chromium silicide CrSi2 in Fddd, orthorhombic | r2SCAN shifted to the HSE06 gap | static index of refraction (electronic only) 4.91 | electronic part of the relative permittivity (ε_el) 24.1 | refractive index at a wavelength of 589 nm 5.12 | long-wavelength Δn 0.817 | birefringence at a wavelength of 589 nm 1.139 | E_onset (direct absorption, α = 1/μm) 1.10 eV [experiment: CrSi2 (P6222): refractive index 5.462 (at 1549.8 nm, polycrystalline film), electronic permittivity 28.1]